Q: What does r2SCAN+rVV10 give for Mn4CrTe8 in C2/m (remark: metallic, and in good metals electrons carry most of the heat)?
A: The bulk over shear modulus is 1.91, the longitudinal sound speed is 3.42 km/s, the transverse sound speed is 1.90 km/s, the mean sound speed is 2.12 km/s, the Debye temperature is 214 K and the minimum lattice thermal conductivity is 0.46 W/(m K).

Task: estimate the sX-LDA result for InAl<sub>2</sub>BP<sub>4</sub> in #160 (P = 8 GPa).
Answer: computed band gap 0.29 eV

Task: estimate the r2SCAN+U+rVV10 result for Rb<sub>2</sub>AgCrCl<sub>6</sub> in #164.
Answer: formation energy -1.62 eV per atom

Task: estimate the r2SCAN0 result for beryllonite (sodium beryllium phosphate) in P2₁/c.
Answer: lattice constant a 8.076 Å, lattice constant b 7.747 Å, lattice constant c 16.228 Å and cell angle β 119.78 degrees

Q: What does r2SCAN+rVV10 give for C<sub>8</sub>H<sub>17</sub>BrN<sub>2</sub> in #4?
A: The hydrostatic bulk modulus is 12.9 GPa.

Task: estimate the HSE06+D3(BJ) result for MgVAsO2F8 in Cm (on the lattice of MgNbVO2F8).
Answer: computed band gap 3.92 eV

Task: estimate the DFT-HSE06 result for interstitial O in amorphous Nb2O5 (mean over sites) (remark: this method missed its lab check; a learned potential made the glass; only 3 of 6 sites gave a value).
Answer: vertical level above valence band (charge -2 to -1) 0.08 eV and vertical level below conduction band (charge -2 to -1) 4.18 eV

Q: What does r2SCAN+rVV10 shifted to the HSE06 gap give for S<sub>8</sub>O in #29?
A: The refractive index at 589 nm (along a) is 2.53, the refractive index at 589 nm (along b) is 2.58 and the refractive index at 589 nm (along c) is 2.18.

Task: estimate the r2SCAN+rVV10 result for Cs2PtCl4 in P4/mmm.
Answer: rms displacement along one axis at 0 K (Cs) 0.052 Å, rms displacement along one axis at 0 K (Pt) 0.040 Å and rms displacement along one axis at 0 K (Cl) 0.063 Å

Task: estimate the DFT-r2SCAN result for Mg<sub>8</sub>PdAu<sub>2</sub> in #71.
Answer: nearest neighbours (Mg–Au) 2.79 Å and nearest neighbours (Mg–Pd) 2.86 Å

Task: estimate the DFT-r2SCAN result for Ce<sub>4</sub>ZrO<sub>10</sub> in #166.
Answer: energy above hull 29 meV/atom, cohesive energy 7.03 eV/atom and density 6.96 g/cm³

Q: What does r2SCAN+rVV10 give for ScPSe<sub>2</sub>S<sub>2</sub> in #2?
A: The electron mass (at 11° from [110]) is 0.64 m_e, the electron mass (at 18° from [1−10]) is 0.80 m_e and the electron mass (at 21° from the normal to the ab plane) is 4.0 m_e.